When a neutral indium vacancy defect in Zr₄InGeN₂ (space group No. 187) (32-atom supercell) is calculated with DFT-r2SCAN, the density of states within about 0.4 eV of the Fermi level is 0.468 states/eV per atom. We ran DFT (LDA) on platinum on the molybdenum site in TiMoSi (space group No. 62) (sublattice concentration 1/8) and found that its density of states within about 0.4 eV of the Fermi level is 0.612 states/eV per atom. When neutral interstitial oxygen in BaNbP₂O₈ (space group No. 12) (36-atom supercell) is calculated with DFT-PBEsol, the density of states within about 0.4 eV of the Fermi level is 0.209 states/eV per atom. We ran r2SCAN-L on Mn substituting for Fe in V6FeIr (space group Pm-3) (1 in 4) and found that its density of states within about 0.4 eV of the Fermi level is 0.804 states/eV per atom.